Calculated properties

When Zn4Hg3Se7 in R3 is calculated with r²SCAN+rVV10, the unit cell volume (hexagonal axes) is 1049 Å³ and the number of formula units Z is 3.